[r²SCAN] chalcopyrite zinc tin arsenide (I-42d): orientationally averaged static dielectric constant ε(0) = 15.7, mean energy ⟨ħω⟩ of the polar phonon modes = 30 meV, mean phonon energy = 20 meV [lab value: static permittivity 15.6 (300 K)]
[r²SCAN] Mg6SeS5 (C2/m): orientationally averaged static dielectric constant ε(0) = 15.5, mean energy ⟨ħω⟩ of the polar phonon modes = 48 meV, mean phonon energy = 27 meV
[r²SCAN] cadmium tin phosphide chalcopyrite: orientationally averaged static dielectric constant ε(0) = 13.3, mean energy ⟨ħω⟩ of the polar phonon modes = 39 meV, mean phonon energy = 25 meV [lab value: static permittivity 11.8 (chalcopyrite)]